[r2SCAN+U] Sr3CaMn2Ti2O12 (space group Cmm2): energy above the convex hull = 28 meV per atom, ρ = 5.14 g/cc
[r2SCAN+rVV10] BaY2Se4 (space group Cmcm): energy above the convex hull = 27 meV per atom, cohesion energy = 5.40 eV per atom, ρ = 5.20 g/cc; vs measured: BaY2Se4 (CaFe2O4 type, Pnma): density = 5.23 g/cm³ (pycnometric)
[r²SCAN] Ra2La(CO3)3F (space group P21/m): energy above the convex hull = 1 meV per atom, cohesion energy = 6.12 eV per atom, ρ = 5.72 g/cc, DFT+SOC formation energy = -2.605 eV per atom
[r2SCAN+rVV10] C13H16BF2NO3 (space group P1): energy above the convex hull = 187 meV per atom, cohesion energy = 4.89 eV per atom, ρ = 1.43 g/cc
[r2SCAN+rVV10] Rb4LiI5 (space group R-3m): energy above the convex hull = 42 meV per atom, cohesion energy = 2.83 eV per atom, ρ = 3.73 g/cc, DFT+SOC formation energy = -1.593 eV per atom
[r2SCAN+U] CrIrF6 (space group R-3): energy above the convex hull = 10 meV per atom, ρ = 6.29 g/cc, DFT+SOC formation energy = -2.304 eV per atom
[r2SCAN+U+rVV10] LiIn2VCl5 (space group Cmc2_1): energy above the convex hull = 41 meV per atom, ρ = 3.46 g/cc
[r2SCAN+U] Co2GeO4 (space group R-3m): energy above the convex hull = 0.0 meV per atom, ρ = 5.84 g/cc
[r2SCAN+rVV10] Rb4HCl2F (space group P2/m): energy above the convex hull = 27 meV per atom, cohesion energy = 3.06 eV per atom, ρ = 3.10 g/cc
[r²SCAN] Hf3O3N2 (space group Cmc2_1): energy above the convex hull = 89 meV per atom, cohesion energy = 7.55 eV per atom, ρ = 9.07 g/cc, DFT+SOC formation energy = -2.895 eV per atom
[r2SCAN+rVV10] NaOsCl5 (space group C2/c): energy above the convex hull = 80 meV per atom, cohesion energy = 3.35 eV per atom, ρ = 3.83 g/cc, DFT+SOC formation energy = -1.034 eV per atom
[r2SCAN+rVV10] ordered Rb0.5K0.5BiS2 (space group C2): energy above the convex hull = 61 meV per atom, cohesion energy = 3.28 eV per atom, ρ = 4.54 g/cc, DFT+SOC formation energy = -0.814 eV per atom
[r2SCAN+U] ZnMo2O4 (space group Fd-3m): energy above the convex hull = 0.0 meV per atom, ρ = 6.34 g/cc
[r2SCAN+rVV10] Na4ScPa3Te8 (space group R-3m): energy above the convex hull = 15 meV per atom, cohesion energy = 4.23 eV per atom, ρ = 6.25 g/cc, DFT+SOC formation energy = -1.138 eV per atom
[r²SCAN] Ca3ZnGe5O14 (space group P321): energy above the convex hull = 25 meV per atom, cohesion energy = 5.17 eV per atom, ρ = 4.55 g/cc
[r²SCAN] Pb3V2O8 (space group P21/c): energy above the convex hull = 0.0 meV per atom, cohesion energy = 5.19 eV per atom, ρ = 7.01 g/cc, DFT+SOC formation energy = -1.998 eV per atom; vs measured: formation enthalpy = -567.7 kcal/mol (powder, 298.15 K, from the elements, solution calorimetry)
[r²SCAN] β-MgSO4: energy above the convex hull = 5 meV per atom, cohesion energy = 4.79 eV per atom, ρ = 2.93 g/cc; vs measured: MgSO4 (orthorhombic, Cmcm): density = 2.96 g/cm³; MgSO4 (phase not stated): cohesive energy = 2708.1 kJ/mol (298.15 K, atomisation enthalpy at 298 K)
[r2SCAN+rVV10] K2PmTbSe4 (space group P2/m) (remark: 4f levels left out): energy above the convex hull = 2 meV per atom, ρ = 4.94 g/cc
[r2SCAN+U+rVV10] K3VCl7 (space group Cm): energy above the convex hull = 77 meV per atom, ρ = 2.25 g/cc
[r²SCAN] Cs2AmF8 (space group I4/mmm): energy above the convex hull = 29 meV per atom, cohesion energy = 3.80 eV per atom, ρ = 3.97 g/cc, DFT+SOC formation energy = -2.906 eV per atom
[r2SCAN+rVV10] BaHgGa2Br8 (space group R-3): energy above the convex hull = 75 meV per atom, cohesion energy = 2.94 eV per atom, ρ = 4.50 g/cc, DFT+SOC formation energy = -1.187 eV per atom
[r²SCAN] BiZr3F15 (space group P-1): energy above the convex hull = 13 meV per atom, cohesion energy = 5.44 eV per atom, ρ = 4.93 g/cc, DFT+SOC formation energy = -3.696 eV per atom
[r2SCAN+rVV10] C12H18Cd3N12O2S4 (space group P-1): energy above the convex hull = 223 meV per atom, cohesion energy = 4.36 eV per atom, ρ = 2.41 g/cc
[r²SCAN] ZnAlCrS4 (space group Imma): energy above the convex hull = 0.0 meV per atom, cohesion energy = 4.05 eV per atom, ρ = 3.62 g/cc